Calculated properties

[LAK] HfMo3Nb [R3m]: volume of the conventional unit cell (hexagonal axes) = 268.2 Å³, number of atoms in the cell = 15
[r2SCAN+U] Cu3Li2Na3O12Ti4 [C2/m]: unit cell volume (48 atoms) = 517.9 Å³
[DFT-PBEsol] Fe7Co [I4/mmm]: unit-cell volume = 174.9 Å³, number of formula units Z = 2
[SevenNet-l3i5 (machine-learned potential)] CoNiSi4 [C2/m]: unit cell volume (24 atoms) = 311.3 Å³
[DFT-PBEsol] Cs2Ge2Cl3Br3 [P4mm]: conventional cell volume (10 atoms) = 314.6 Å³, volume per atom = 31.46 Å³
[DFT-r2SCAN] Cu2SSe3SnZn [P1]: unit cell volume (Z = 1) = 177.9 Å³
[r2SCAN+rVV10] K2NpSe4Sr [P2/m]: cell volume V = 245.8 Å³, number of atoms in the cell = 8
[DFT-PBEsol] WNb [R-3m]: unit cell volume (hexagonal axes, Z = 3) = 101.7 Å³
[vdW-DF3-opt2] lithium azide (LiN3) [C2/m]: unit-cell volume = 84.40 Å³, number of formula units Z = 2, volume per atom = 10.55 Å³
[DFT-r2SCAN] YZr [Cmcm]: volume of the unit cell = 223.0 Å³, number of formula units Z = 4
[DFT-r2SCAN] barium yttrium oxide (BaY2O4) [Pnma]: unit-cell volume = 436.2 Å³, number of formula units Z = 4
[HSEsol] Ba2FInO3 [P4/nmm]: unit cell volume = 234.9 Å³, number of formula units Z = 2